Calculated properties

When anti-bixbyite trimagnesium diphosphide is calculated with Boltzmann equation in r2SCAN+rVV10, the average frequency-normalised phonon broadening at room temperature from r2SCAN including dispersion interactions is 1.1 %. We ran Boltzmann equation in r2SCAN on Tl2Zr(BO3)2 [R-3m] and found that its average frequency-normalised phonon broadening at room temperature from r2SCAN including dispersion interactions is 14.1 %.